Simulation summary

crystal	space group	system	method	mean transverse strain ε<sub>trans</sub> [%]
Mn<sub>3</sub>Ge	P6<sub>3</sub>/mmc, no. 194	+0.8% strain applied along the [1-100] axis	PBEsol	-0.259